Formula	Symmetry	Method	Result
MnGe2F6	C2/c	HSE06	sizes of the largest moments within atomic spheres (Mn) 4.29 μB
CeCr(PO4)2	P-3, No. 147	HSE06	sizes of the largest moments within atomic spheres (Cr) 2.45 μB; sizes of the largest moments within atomic spheres (Ce) 0.97 μB